{"formula": "melt-quenched amorphous Sb0.55Se0.25S0.12P0.08", "xc": "r2SCAN+rVV10", "remark": "a learned potential made the glass", "ρ [g/cc]": 5.272, "elastic modulus [GPa]": 27.354, "average number of nearest neighbors per atom": 2.777, "mean bond length ⟨d⟩ [Å]": 2.684, "per-atom formation energy [eV per atom]": -0.044}
{"formula": "Ga7Te10(01-12) covered by Ta2N(10-10)", "xc": "r2SCAN+rVV10", "shortest distance across the interface [Å]": 2.16, "interface dipole (ID) [eV]": -0.72}